| formula | space group | case | functional | core-level-to-VBM binding energy difference [eV] | core-level shift [eV] | initial-state contribution to the core-level shift [eV] | core-level shift due to final-state effects [eV] |
|---|---|---|---|---|---|---|---|
| perovskite bismuth indate | Pna2₁ | In 3d XPS peak, reference: indium, in space group 139 | DFT-r2SCAN | 442.87 | -1.03 | -2.53 | 1.50 |